* Ac$_{4}$BiSb$_{3}$O$_{4}$ in Pmm2, No. 25: r²SCAN+rVV10 volume of the conventional unit cell 316.1 Å³, number of atoms in the cell 12, volume per atom 26.34 Å³
* PbCd$_{3}$SeTe$_{3}$ in R3m, No. 160: r2SCAN meta-GGA volume of the conventional unit cell (hexagonal axes, Z = 3) 876.6 Å³
* Ba$_{5}$Mg$_{30}$P$_{7}$ in P4/mmm, No. 123: DFT (PBEsol) volume of the conventional unit cell 1003 Å³, number of formula units Z 1
* HgGa$_{4}$Sb$_{4}$Te in R3m, No. 160: HSE06 hybrid DFT volume of the conventional unit cell (hexagonal axes) 902.3 Å³, number of formula units Z 3
* Si in I4/mmm, No. 139: DFT (PBE) volume of the conventional unit cell (2 atoms) 29.11 Å³, volume per atom 14.56 Å³
* Li$_{2}$PdZn in F-43m, No. 216: DFT (PBE) volume of the conventional unit cell 227.8 Å³, number of formula units Z 4, volume per atom 14.24 Å³
* HfSn2SiO8 in Cmm2: SevenNet-l3i5+D3(BJ) (machine-learned potential) volume of the conventional unit cell (24 atoms) 269.6 Å³, volume per atom 11.23 Å³
* TiMoNiAl5 in Pmm2: DFT-LDA volume of the conventional unit cell (Z = 1) 112.8 Å³, volume per atom 14.10 Å³
* PdAu in R-3m, No. 166: DFT (PBEsol) volume of the conventional unit cell (hexagonal axes, 6 atoms) 94.50 Å³, volume per atom 15.75 Å³
* Ti$_{2}$Cr$_{2}$C$_{3}$ in C2/m, No. 12: CHGNet 0.3.0 (machine-learned potential) volume of the conventional unit cell (14 atoms) 147.5 Å³
* BaAl2PtSi in I4mm: HSE06 hybrid DFT volume of the conventional unit cell (Z = 2) 209.2 Å³, volume per atom 20.92 Å³
* CdCl2-type CoCl$_{2}$: r²SCAN+D4 volume of the conventional unit cell (hexagonal axes, Z = 3) 187.4 Å³
* Ge$_{3}$Si in Pmna, No. 53: r2SCAN meta-GGA volume of the conventional unit cell 353.4 Å³, number of formula units Z 4
* ε-W$_{2}$C: r2SCAN meta-GGA volume of the conventional unit cell (9 atoms) 112.2 Å³
* TlFeCrF$_{6}$ in I-4m2, No. 119: PBE+U volume of the conventional unit cell 274.0 Å³, number of atoms in the cell 18
* Hf$_{4}$GaAlN$_{2}$ in P-6m2, No. 187: WC volume of the conventional unit cell (8 atoms) 123.2 Å³
* TiSiO$_{4}$ in Pmmm, No. 47: revTPSS volume of the conventional unit cell 112.0 Å³, number of atoms in the cell 12
* Ba$_{2}$V$_{3}$O$_{9}$ in P2$_{1}$, No. 4: HSE12 volume of the conventional unit cell 419.8 Å³, number of formula units Z 2
* MnCo$_{4}$Pd in P3m1, No. 156: MACE-MPA-0 (machine-learned potential) volume of the conventional unit cell (Z = 1) 72.66 Å³, volume per atom 12.11 Å³
* Sr$_{2}$CoH$_{4}$ in I4/mmm, No. 139: r2SCAN meta-GGA volume of the conventional unit cell (Z = 2) 202.0 Å³
* SnGePb$_{4}$ in P-3m1, No. 164: r2SCAN meta-GGA volume of the conventional unit cell 447.7 Å³, number of formula units Z 2
* ZrTiPd$_{2}$Si$_{2}$ in P-4m2, No. 115: HSE06 hybrid DFT volume of the conventional unit cell (6 atoms) 104.9 Å³
* Y$_{3}$Te$_{3}$S in I4$_{1}$32, No. 214: r2SCAN meta-GGA volume of the conventional unit cell 1676 Å³, number of formula units Z 8
* Co$_{2}$Ru$_{2}$GeSi$_{3}$ in Pm, No. 6: SevenNet-l3i5 (machine-learned potential) volume of the conventional unit cell (8 atoms) 105.2 Å³
* BiRuO$_{3}$ in R3c, No. 161: DFT (PBE) volume of the conventional unit cell (hexagonal axes) 370.1 Å³, number of atoms in the cell 30, volume per atom 12.34 Å³
* Nb$_{2}$Fe in I4$_{1}$/amd, No. 141: r2SCAN meta-GGA volume of the conventional unit cell (Z = 16) 777.1 Å³
* corundum-type In$_{2}$O$_{3}$: DFT (PBEsol) volume of the conventional unit cell (hexagonal axes) 381.4 Å³, number of formula units Z 6, volume per atom 12.71 Å³
* AcFeO$_{3}$ in Pm-3m, No. 221: r²SCAN+U volume of the conventional unit cell 63.05 Å³, number of atoms in the cell 5
* Ag$_{2}$S$_{3}$ in Immm, No. 71: DFT (PBEsol) volume of the conventional unit cell 185.2 Å³, number of atoms in the cell 10
* Rb$_{3}$NaMg$_{4}$F$_{12}$ in Im-3m, No. 229: PET-OMat-S (machine-learned potential) volume of the conventional unit cell (40 atoms) 545.7 Å³, volume per atom 13.64 Å³
* CdI2-type MgI2 in P-3m1: r²SCAN+rVV10 volume of the conventional unit cell (Z = 1) 102.8 Å³, volume per atom 34.27 Å³
* Mn$_{3}$V(PO$_{4}$)$_{6}$ in R3, No. 146: r²SCAN+U volume of the conventional unit cell (hexagonal axes, 102 atoms) 1225 Å³